formula & symmetry & method & enthalpy of formation [eV atom⁻¹] \\
\hline
Au1 La1 S3 Sr1 & Cmcm, orthorhombic & DFT-r2SCAN & -1.85 \\
F6 Mg1 Zn2 & P$\bar{3}$1m, trigonal & vdW-DF-cx & -2.86 \\
Co1 Ni1 Ru2 Y8 & P422, tetragonal & MS0 & -0.20 \\
Ge2 Si2 Ta1 Ti1 & Amm2, orthorhombic & DFT (LDA) & -0.37 \\
Al1 H6 Ni1 & R$\bar{3}$, rhombohedral & DFT-r2SCAN & 0.10 \\
Ag1 Cl6 Nb1 & C2/m, monoclinic & r²SCAN+rVV10 & -1.32 \\
ordered FrNa$_{0.5}$Li$_{0.5}$Se & P$\bar{4}$m2, tetragonal & DFT-HSE06 & -1.18 \\
Au2 Ba1 S4 Sn1 & C222$_1$, orthorhombic & r²SCAN+rVV10 & -0.89 \\